| Formula | Symmetry | System | Theory | Result |
|---|---|---|---|---|
| NiMgF5 | P2_1/c | at a temperature of 600 K | r²SCAN+U | frequency below which heat is carried in 100 nm grains (50%) 66 cm-1; frequency below which heat is carried in 100 nm grains (90%) 255 cm-1 |
| CuTiF6 | P-1 | at 300 K | r2SCAN | frequency below which heat is carried in 100 nm grains (50%) 73 cm-1; frequency below which heat is carried in 100 nm grains (90%) 383 cm-1 |
| Sc2BaS4 | Pnma | at a temperature of 600 K | r2SCAN | frequency below which heat is carried in 100 nm grains (50%) 64 cm-1; frequency below which heat is carried in 100 nm grains (90%) 194 cm-1 |
| HoP5 | P2_1/m | at a temperature of 300 K | r2SCAN | frequency below which heat is carried in 100 nm grains (50%) 72 cm-1; frequency below which heat is carried in 100 nm grains (90%) 175 cm-1 |
| half-Heusler NiYSb | - | at a temperature of 300 K | r2SCAN | frequency below which heat is carried in 100 nm grains (50%) 105 cm-1; frequency below which heat is carried in 100 nm grains (90%) 147 cm-1 |
| MgSr4Si2N6 | Fddd | at a temperature of 300 K | r2SCAN | frequency below which heat is carried in 100 nm grains (50%) 123 cm-1; frequency below which heat is carried in 100 nm grains (90%) 384 cm-1 |
| AgLa2P2O | C2/m | at a temperature of 300 K | r2SCAN | frequency below which heat is carried in 100 nm grains (50%) 59 cm-1; frequency below which heat is carried in 100 nm grains (90%) 167 cm-1 |
| CaMnC2O6 | R-3 | at a temperature of 300 K | r²SCAN+U | frequency below which heat is carried in 100 nm grains (50%) 93 cm-1; frequency below which heat is carried in 100 nm grains (90%) 216 cm-1 |
| Ba2ZnGe2OS6 | P-421m | at 300 K | r2SCAN | frequency below which heat is carried in 100 nm grains (50%) 39 cm-1; frequency below which heat is carried in 100 nm grains (90%) 105 cm-1 |
| IrSb2 | P2_1/c | at a temperature of 300 K | r2SCAN | frequency below which heat is carried in 100 nm grains (50%) 78 cm-1; frequency below which heat is carried in 100 nm grains (90%) 141 cm-1 |
| V3ZnO8 | Iba2 | at a temperature of 600 K | r²SCAN+U | frequency below which heat is carried in 100 nm grains (50%) 54 cm-1; frequency below which heat is carried in 100 nm grains (90%) 341 cm-1 |
| SrSnTe2 | R-3m | at 300 K | r²SCAN+rVV10 | frequency below which heat is carried in 100 nm grains (50%) 52 cm-1; frequency below which heat is carried in 100 nm grains (90%) 89 cm-1 |
| xenotime YbPO4 | - | at a temperature of 600 K | r2SCAN | frequency below which heat is carried in 100 nm grains (50%) 79 cm-1; frequency below which heat is carried in 100 nm grains (90%) 317 cm-1 |
| ordered ZnSe0.5S0.5 | R3m | at a temperature of 300 K | r2SCAN | frequency below which heat is carried in 100 nm grains (50%) 65 cm-1; frequency below which heat is carried in 100 nm grains (90%) 119 cm-1 |
| BaTb2NiO5 | Immm | at 300 K | r²SCAN+U | frequency below which heat is carried in 100 nm grains (50%) 77 cm-1; frequency below which heat is carried in 100 nm grains (90%) 296 cm-1 |
| CrAgO2 | P2/c | at a temperature of 300 K | r²SCAN+U | frequency below which heat is carried in 100 nm grains (50%) 157 cm-1; frequency below which heat is carried in 100 nm grains (90%) 315 cm-1 |
| WNa3KO5 | C2/m | at a temperature of 300 K | r2SCAN | frequency below which heat is carried in 100 nm grains (50%) 56 cm-1; frequency below which heat is carried in 100 nm grains (90%) 290 cm-1 |
| AgMgZn2Se4 | I-42m | at 300 K | r²SCAN+rVV10 | frequency below which heat is carried in 100 nm grains (50%) 39 cm-1; frequency below which heat is carried in 100 nm grains (90%) 101 cm-1 |
| V2InO6 | P-1 | at a temperature of 300 K | r²SCAN+U | frequency below which heat is carried in 100 nm grains (50%) 82 cm-1; frequency below which heat is carried in 100 nm grains (90%) 327 cm-1 |
| Zn3MoN4 | Pmn21 | at 600 K | r2SCAN | frequency below which heat is carried in 100 nm grains (50%) 87 cm-1; frequency below which heat is carried in 100 nm grains (90%) 187 cm-1 |
| CsPO2S | P-1 | at a temperature of 300 K | r²SCAN+rVV10 | frequency below which heat is carried in 100 nm grains (50%) 22 cm-1 |
| Ruddlesden-Popper Mn2Sr3O7 | - | at a temperature of 300 K | r²SCAN+U | frequency below which heat is carried in 100 nm grains (50%) 115 cm-1; frequency below which heat is carried in 100 nm grains (90%) 376 cm-1 |
| Al2FeSe3S | P1 | at a temperature of 600 K | r2SCAN | frequency below which heat is carried in 100 nm grains (50%) 49 cm-1; frequency below which heat is carried in 100 nm grains (90%) 107 cm-1 |
| GaInCu2S4 | I-4 | at a temperature of 600 K | r2SCAN | frequency below which heat is carried in 100 nm grains (50%) 44 cm-1; frequency below which heat is carried in 100 nm grains (90%) 74 cm-1 |